Simulation summary

crystal & space group & functional & ε(0) \\
\hline
KGaSi & P6$_3$/mmc, #194 & r2SCAN+rVV10 & 17.2 \\